Sc5GeSe5 (space group #12) was studied in r²SCAN, where its cell volume (22 atoms) equals 486.0 Å³.

Within GGA-PBEsol, CaTiSiO5 (space group C2/c) is found to have a unit cell volume of 369.1 Å³, a number of formula units Z of 4 and a volume per atom of 11.53 Å³.

Within GGA-PBEsol, Ga3In2P3As2 (space group #160) is found to have a unit cell volume (hexagonal axes) of 696.3 Å³, a number of formula units Z of 3 and a volume per atom of 23.21 Å³.

Within rev-vdW-DF2, TiClI3 (space group #186) (remark: doubtful: two programs disagree under rev-vdW-DF2) is found to have a volume of the unit cell (10 atoms) of 413.0 Å³.

Within DFT-LDA, In4NSb3 (space group #115) is found to have a volume of the conventional unit cell of 224.9 Å³, a number of atoms in the cell of 8 and a volume per atom of 28.12 Å³.

Within r²SCAN+rVV10, TiAlNd2O5N (space group #11) is found to have a conventional cell volume of 225.0 Å³ and a number of formula units Z of 2.

Within PET-MAD-S 1.6+D3(BJ) (machine-learned potential), LuF3 (space group #165) is found to have a unit cell volume of 258.6 Å³ and a number of atoms in the cell of 24.

La3CuO2S3 (space group Pnma) was studied in r²SCANh, where its unit cell volume (36 atoms) equals 694.8 Å³.

Within MEAM (force field), Co3Fe3Mn2 (space group #166) is found to have a cell volume V (hexagonal axes, 24 atoms) of 278.8 Å³.

SnCu2Te3 (space group #44) was studied in r²SCAN+rVV10, where its cell volume V equals 338.6 Å³, its number of atoms in the cell equals 12 and its volume per atom equals 28.22 Å³.

HfCa7N6 (space group #72) was studied in r²SCAN, where its volume of the unit cell (Z = 4) equals 961.0 Å³.

39R-SiC (space group R3m) was studied in Tersoff (force field), where its cell volume V (hexagonal axes) equals 786.6 Å³, its number of atoms in the cell equals 78 and its volume per atom equals 10.09 Å³.

AuGeSiP3 (space group Cm) was studied in PET-OMAD-S (machine-learned potential), where its unit cell volume equals 235.5 Å³, its number of formula units Z equals 2 and its volume per atom equals 19.63 Å³.

Within HSE, Ga3InO6 (space group #8) is found to have a conventional cell volume of 228.4 Å³, a number of formula units Z of 2 and a volume per atom of 11.42 Å³.

UN (space group Fm-3m) was studied in r²SCAN (remark: doubtful), where its cell volume V equals 116.6 Å³ and its number of atoms in the cell equals 8.

MoB (space group #141) was studied in r²SCAN, where its unit cell volume equals 164.8 Å³ and its number of formula units Z equals 8.